Calculated properties

* ordered W0.5Mo0.5Se2 in P-6m2: r²SCAN+rVV10 m_h (∥ ab) 0.82 m₀, effective hole mass along the crystallographic c axis 1.2 m₀
* PrCuS2 in P2_1/c, temperature: 300 K: r2SCAN meta-GGA force from third-order IFCs as % of that from second-order IFCs at classical thermal displacements 20, four-phonon share of heat-carrying phonon scattering in per cent 24, percentage of lattice thermal conductivity from wave-like tunnelling 22